{"formula": "KAsTi2O6", "sg": "Amm2", "case": "at 6 GPa", "xc": "TPSS", "mh* (harmonic average over directions) [m_0]": 1.624}
{"formula": "monoclinic K2NaGaI4", "sg": "P2/m, no. 10", "xc": "r²SCAN", "remark": "doubtful", "mh* (harmonic average over directions) [m_0]": 1.899}
{"formula": "BeCd2STe2", "sg": "I-4m2", "xc": "PBEsol", "mh* (harmonic average over directions) [m_0]": 0.237, "isotropic shear modulus μ (Hill approximation) [GPa]": 21.04, "Young's modulus (Voigt–Reuss–Hill average) [GPa]": 55.78, "C11 [GPa]": 85.24, "C12 [GPa]": 27.30}
{"formula": "orthorhombic K3SbO4", "sg": "Imm2, no. 44", "xc": "PBEsol+D3", "mh* (harmonic average over directions) [m_0]": 3.200}